[r2SCAN] L10 VIr in P4/mmm: unit-cell volume = 27.28 Å³, number of atoms in the cell = 2